Crystal & Symmetry & Method & Result \\
\hline
CoK$_{2}$Cl$_{2}$F$_{4}$ & C2/m & r2SCAN+U & electron density-of-states effective mass 4.1 mₑ; N$_{c}$ at room temperature 2.1e+20 per cm³; energy separation to the next conduction band of the same spin 0.24 eV; hole mass 12 mₑ; valence-band density-of-states effective mass 9.9 mₑ; effective density of states in the valence band at room temperature 7.8e+20 per cm³ \\
ReRbO$_{2}$F$_{4}$ & P$\bar{4}$2$_{1}$m & r2SCAN+rVV10 & electron density-of-states effective mass 30 mₑ; N$_{c}$ at room temperature 4.2e+21 per cm³; energy difference between the first and second conduction bands 0.00 eV; valence-band density-of-states effective mass 44 mₑ; effective density of states in the valence band at room temperature 7.2e+21 per cm³; E(VB) − E(VB−1) 0.00 eV \\
Rb3Se2S & P-62m & r2SCAN+rVV10 & electron density-of-states effective mass 0.81 mₑ; N$_{c}$ at room temperature 1.8e+19 per cm³; energy difference between the first and second conduction bands 0.24 eV; hole mass 2.8 mₑ; valence-band density-of-states effective mass 5.2 mₑ; effective density of states in the valence band at room temperature 3e+20 per cm³ \\
AgMgAlCl6 & P-31c & r²SCAN & electron density-of-states effective mass 0.38 mₑ; N$_{c}$ at room temperature 6e+18 per cm³; energy difference between the first and second conduction bands 1.16 eV; hole mass 1.4 mₑ; valence-band density-of-states effective mass 7.9 mₑ; effective density of states in the valence band at room temperature 5.5e+20 per cm³ \\
ScAgLi$_{2}$I$_{6}$ & R3 & r2SCAN+rVV10 & electron density-of-states effective mass 11 mₑ; N$_{c}$ at room temperature 9.4e+20 per cm³; energy difference between the first and second conduction bands 0.04 eV; hole mass 2.9 mₑ; valence-band density-of-states effective mass 11 mₑ; effective density of states in the valence band at room temperature 8.6e+20 per cm³ \\
Cr2Ge2O7 & C2/m & r2SCAN+U & electron density-of-states effective mass 3.0 mₑ; N$_{c}$ at room temperature 1.3e+20 per cm³; energy separation to the next conduction band of the same spin 0.24 eV; hole mass 5.8 mₑ; valence-band density-of-states effective mass 9.2 mₑ; effective density of states in the valence band at room temperature 7e+20 per cm³ \\
Cd$_{3}$HgS$_{4}$ & P$\bar{4}$3m & r2SCAN+rVV10 & electron density-of-states effective mass 0.12 mₑ; N$_{c}$ at room temperature 1.1e+18 per cm³; energy difference between the first and second conduction bands 2.64 eV; hole mass 0.82 mₑ; valence-band density-of-states effective mass 2.2 mₑ; effective density of states in the valence band at room temperature 8.2e+19 per cm³ \\
KSb4F13 & I4/m & r2SCAN+rVV10 & electron density-of-states effective mass 2.7 mₑ; N$_{c}$ at room temperature 1.1e+20 per cm³; energy difference between the first and second conduction bands 0.32 eV; hole mass 6.8 mₑ; valence-band density-of-states effective mass 8.0 mₑ; effective density of states in the valence band at room temperature 5.7e+20 per cm³ \\
FrClO4 & P42/nmc & r²SCAN & electron density-of-states effective mass 0.51 mₑ; N$_{c}$ at room temperature 9.1e+18 per cm³; energy difference between the first and second conduction bands 1.45 eV; hole mass 12 mₑ; valence-band density-of-states effective mass 23 mₑ; effective density of states in the valence band at room temperature 2.8e+21 per cm³ \\
antifluorite sodium monosulfide & - & r²SCAN & electron density-of-states effective mass 0.32 mₑ; N$_{c}$ at room temperature 4.4e+18 per cm³; hole mass 2.9 mₑ; valence-band density-of-states effective mass 12 mₑ; effective density of states in the valence band at room temperature 1e+21 per cm³; E(VB) − E(VB−1) 0.00 eV \\
Rh$_{2}$PdRb$_{2}$S$_{4}$ & Fmmm & r²SCAN & electron density-of-states effective mass 4.8 mₑ; N$_{c}$ at room temperature 2.6e+20 per cm³; energy separation to the next conduction band of the same spin 0.02 eV; hole mass 2.3 mₑ; valence-band density-of-states effective mass 5.1 mₑ; effective density of states in the valence band at room temperature 2.9e+20 per cm³ \\
VHgAgO$_{4}$ & C2 & r²SCAN & electron density-of-states effective mass 1.5 mₑ; N$_{c}$ at room temperature 4.7e+19 per cm³; energy difference between the first and second conduction bands 0.93 eV; hole mass 2.3 mₑ; valence-band density-of-states effective mass 5.0 mₑ; effective density of states in the valence band at room temperature 2.8e+20 per cm³ \\
Cd$_{2}$PuLaSb$_{2}$O$_{2}$ & P4mm & r²SCAN & electron density-of-states effective mass 10 mₑ; N$_{c}$ at room temperature 8.4e+20 per cm³; energy separation to the next conduction band of the same spin 0.06 eV; hole mass 0.46 mₑ; valence-band density-of-states effective mass 2.9 mₑ; effective density of states in the valence band at room temperature 1.3e+20 per cm³ \\
HgMoS$_{2}$O$_{8}$ & R$\bar{3}$ & r2SCAN+U & electron density-of-states effective mass 4.4 mₑ; N$_{c}$ at room temperature 2.3e+20 per cm³; energy separation to the next conduction band of the same spin 3.36 eV; hole mass 4.9 mₑ; valence-band density-of-states effective mass 7.0 mₑ; effective density of states in the valence band at room temperature 4.7e+20 per cm³ \\
CmOAt & P4/nmm & r2SCAN+rVV10 & electron density-of-states effective mass 3.5 mₑ; N$_{c}$ at room temperature 1.6e+20 per cm³; energy separation to the next conduction band of the same spin 0.03 eV; hole mass 0.74 mₑ; valence-band density-of-states effective mass 5.2 mₑ; effective density of states in the valence band at room temperature 3e+20 per cm³ \\
Cl$_{3}$AsF$_{6}$ & P2$_{1}$/c & r2SCAN+rVV10 & electron density-of-states effective mass 18 mₑ; N$_{c}$ at room temperature 1.9e+21 per cm³; energy difference between the first and second conduction bands 0.00 eV; hole mass 20 mₑ; valence-band density-of-states effective mass 13 mₑ; effective density of states in the valence band at room temperature 1.1e+21 per cm³ \\
Ba$_{3}$Sb$_{2}$O$_{6}$ & P$\bar{1}$ & r²SCAN & electron density-of-states effective mass 4.5 mₑ; N$_{c}$ at room temperature 2.4e+20 per cm³; energy difference between the first and second conduction bands 0.03 eV; hole mass 11 mₑ; valence-band density-of-states effective mass 6.5 mₑ; effective density of states in the valence band at room temperature 4.1e+20 per cm³ \\
GaZn$_{3}$B$_{6}$PO$_{12}$ & R3m & r²SCAN & electron density-of-states effective mass 0.59 mₑ; N$_{c}$ at room temperature 1.1e+19 per cm³; energy difference between the first and second conduction bands 1.12 eV; hole mass 3.5 mₑ; valence-band density-of-states effective mass 14 mₑ; effective density of states in the valence band at room temperature 1.3e+21 per cm³ \\
MoW$_{3}$Te$_{4}$Se$_{4}$ & P$\bar{6}$m2 & r2SCAN+rVV10 & electron density-of-states effective mass 1.3 mₑ; N$_{c}$ at room temperature 3.6e+19 per cm³; energy difference between the first and second conduction bands 0.21 eV; hole mass 0.79 mₑ; valence-band density-of-states effective mass 1.5 mₑ; effective density of states in the valence band at room temperature 4.5e+19 per cm³ \\
ScY$_{2}$Cs$_{3}$S$_{6}$ & C2/m & r2SCAN+rVV10 & electron density-of-states effective mass 1.3 mₑ; N$_{c}$ at room temperature 3.5e+19 per cm³; energy difference between the first and second conduction bands 0.50 eV; hole mass 0.98 mₑ; valence-band density-of-states effective mass 1.9 mₑ; effective density of states in the valence band at room temperature 6.4e+19 per cm³ \\
Sm$_{2}$BaO$_{4}$ & Pnma & r²SCAN & electron density-of-states effective mass 0.74 mₑ; N$_{c}$ at room temperature 1.6e+19 per cm³; energy difference between the first and second conduction bands 0.37 eV; hole mass 4.2 mₑ; valence-band density-of-states effective mass 3.7 mₑ; effective density of states in the valence band at room temperature 1.8e+20 per cm³ \\
FeSc2S4 & Fd-3m & r²SCAN & electron density-of-states effective mass 1.1 mₑ; N$_{c}$ at room temperature 2.9e+19 per cm³; energy separation to the next conduction band of the same spin 0.20 eV; hole mass 1.9 mₑ; valence-band density-of-states effective mass 1.8 mₑ; effective density of states in the valence band at room temperature 6.3e+19 per cm³ \\
CaAl4O7 & Pmn21 & r²SCAN & electron density-of-states effective mass 0.46 mₑ; N$_{c}$ at room temperature 7.8e+18 per cm³; energy difference between the first and second conduction bands 0.94 eV; hole mass 5.7 mₑ; valence-band density-of-states effective mass 7.3 mₑ; effective density of states in the valence band at room temperature 5e+20 per cm³ \\
TlRb$_{3}$O$_{3}$ & P2$_{1}$/c & r²SCAN & electron density-of-states effective mass 0.48 mₑ; N$_{c}$ at room temperature 8.4e+18 per cm³; energy difference between the first and second conduction bands 0.80 eV; hole mass 35 mₑ; valence-band density-of-states effective mass 21 mₑ; effective density of states in the valence band at room temperature 2.4e+21 per cm³ \\